Computed values

r2SCAN meta-GGA gives a V(Ga)^{0} center in Heusler ScPd2Ga (Ga-rich chemical potentials) (remark: ends as Pd on Ga's site beside a vacancy of Pd) a unrelaxed formation energy of 2.49 eV and a change of net moment of 0.0 μB.
r²SCAN+rVV10 gives Y2SnS4 (Fd-3m) an electron density of states mass of 0.96 m_e, an effective density of conduction states at 300 K of 2.4e+19 per cm³, a distance to the next conduction band of 0.00 eV, a hole mass of 0.77 m_e, a hole density of states mass of 5.6 m_e and an effective density of valence states at 300 K of 3.3e+20 per cm³.
r²SCAN+U predicts that Ba6Ni5O15 (#155) has a rms displacement along one axis at 298 K (Ba) of 0.084 Å, a rms displacement along one axis at 298 K (Ni) of 0.070 Å and a rms displacement along one axis at 298 K (O) of 0.088 Å.
r2SCAN meta-GGA predicts that CsLiMnTe2 (#119) ((001) in-plane biaxial strain of +1.6%) (remark: not the ground state) has a lowest optical phonon at the zone centre (negative if imaginary) of 47.63 cm⁻¹.
r²SCAN+rVV10 gives Ag3TeSe2 (#11) a mean Bader charge (Ag) of 0.27 e, a mean Bader charge (Te) of 0.19 e and a mean Bader charge (Se) of -0.49 e.
r2SCAN meta-GGA predicts that CrAsSe (#29) has a bulk over shear modulus of 1.48, a longitudinal sound speed of 5.35 km/s, a transverse sound speed of 3.19 km/s, a mean sound speed of 3.53 km/s, a Debye temperature of 393 K and a minimum lattice thermal conductivity of 0.91 W/(m K).
r2SCAN meta-GGA predicts that Y4Rh3Ga (#25) has a reflectance (450 nm) of 51 %, a reflectance (550 nm) of 55 %, a reflectance (633 nm) of 57 % and a reflectance (650 nm) of 58 %.
HSE06 hybrid DFT predicts that HfTiSi (#139) has a lowest optical phonon at the zone centre (negative if imaginary) of 107.6 cm⁻¹.
r2SCAN meta-GGA predicts that Hf3Pd4In2 (#164) has an absorption of a small sphere in water (400 to 700 nm) of 17 μm²/μm³ and an absorption of a small sphere in water (700 to 1350 nm) of 5.4 μm²/μm³.
r²SCAN + SOC predicts that BaScReO6 (#149) has a valence spin splitting of 0.00 meV, a valence spin splitting coefficient α of 0.07 eV Å, a conduction spin splitting of 0.00 meV and a conduction spin splitting coefficient α of 0.08 eV Å.
r2SCAN meta-GGA gives DyCd2 (#191) a resistivity at 300 K (a) of 31 μΩ cm and a resistivity at 300 K (c) of 26 μΩ cm.
r²SCAN with HSE06 band edges gives a V(Ge) center in ZrGeO4 (#88) a transition level above valence band (+2/+1) of 1.39 eV, a transition level below conduction band (+2/+1) of 4.39 eV, a transition level above valence band (+1/0) of 1.94 eV, a transition level below conduction band (+1/0) of 3.84 eV, a transition level above valence band (0/-1) of 2.04 eV and a transition level below conduction band (0/-1) of 3.73 eV.
r2SCAN meta-GGA gives Si5O(PO4)6 (#148) (calculated at 600 K) a lattice thermal conductivity of 4.6 W/(m K), an isotopically pure lattice thermal conductivity of 4.6 W/(m K), a lattice thermal conductivity in 100 nm grains of 3.5 W/(m K), a lattice thermal diffusivity of 1.6 mm²/s, an isochoric heat capacity of 2.85 MJ/(m³ K) and a heat capacity weighted anharmonic linewidth percent of frequency of 2.4.
r2SCAN meta-GGA predicts that BaZn2AlSn (#107) has a nearest neighbours (Zn–Al) of 2.64 Å, a nearest neighbours (Zn–Sn) of 2.78 Å and a nearest neighbours (Ba–Zn) of 3.52 Å.
rVV10 gives a nanosheet of SnHgSe2 (2L, θ = 180°, Se atop Sn) a binding energy of the two layers of 0.337 J/m².
r²SCAN+rVV10 with HSE06 band edges gives orthorhombic BaZnOS(010) on cubic MgRh2O4(100) a valence offset (film less substrate) of -0.01 eV and a conduction offset (film less substrate) of 0.25 eV.
r2SCAN meta-GGA gives Sr2Pt4GaAs3 (#115) a nearest neighbours (Pt–As) of 2.52 Å, a nearest neighbours (Pt–Ga) of 2.54 Å and a nearest neighbours (Sr–Pt) of 3.35 Å.
r²SCAN+rVV10 predicts that C5H9N2NaO6 (#2) has a mean Bader charge (Na) of 0.90 e, a mean Bader charge (C) of 0.44 e, a mean Bader charge (O) of -1.02 e, a mean Bader charge (N) of -0.52 e and a mean Bader charge (H) of 0.45 e.
r2SCAN meta-GGA predicts that AgRuO3 (01-12) (#148) (O termination above O) has a surface energy of 0.79 J/m².
r2SCAN meta-GGA predicts that Ba2MgIn3Al4 (#115) has a formation energy of -0.34 eV per atom.
r²SCAN+U+rVV10 gives TlFeBr4 (#52) a shear modulus of 6.2 GPa, a Young's modulus of 16.5 GPa, a Poisson ratio of 0.32, a density of 4.91 g/cm³, a hydrostatic bulk modulus of 15.1 GPa and a universal anisotropy index of 0.90.
r2SCAN meta-GGA gives Ti3NbAu2C2 (#156) a width of hyperbolic range of 0.00 eV and a mean interband ε2 from 800 to 2500 nm of 49.
r2SCAN meta-GGA gives GaWN3 (#31) a density of 9.36 g/cm³ and a cohesive energy of 5.28 eV/atom.
r2SCAN meta-GGA gives Sc2HfCo3 (#123) a states at the Fermi level of 0.35 per eV per atom.
r²SCAN + SOC predicts that electrons as charge carriers in SnGe2O6 (#15) has a Seebeck coefficient at 900 K (doping 1e+18 per cm³) of -502 μV/K, a Seebeck coefficient at 900 K (doping 1e+19 per cm³) of -306 μV/K and a Seebeck coefficient at 900 K (doping 1e+20 per cm³) of -131 μV/K.
DFT (PBEsol) predicts that CsSiS3 (#2) (+1.5% uniaxial strain parallel to [100]) has a lowest optical phonon at the zone centre (negative if imaginary) of 50.63 cm⁻¹, a mean electronic relative permittivity of 4.776 and a long-wavelength refractive index (mean over directions) of 2.185.
HSE06 hybrid DFT predicts that TiNiSb (#216) has a calculated band gap of 0.00 eV.
r²SCAN+rVV10 shifted to the HSE06 gap gives CsPbHoCl6 (#149) a refractive index at 589 nm (across c) of 1.77 and a refractive index at 589 nm (along c) of 1.73.
HSE06 hybrid DFT predicts that CoScTe (#216) has a calculated band gap of 1.29 eV.
PET-OMAD-S (machine-learned potential) predicts that In2Ga4AlP7 (R3m) (at 3 GPa) has a volume of 20.8 Å³ per atom.
r2SCAN meta-GGA gives Nb2W5 (R-3m) a colour CIELAB (L*) of 80, a colour CIELAB (a*) of 1, a colour CIELAB (b*) of 3 and a colour CIELAB (C*) of 3.
TASK predicts that CdMg2Te3 (Imm2) has a calculated band gap of 3.55 eV.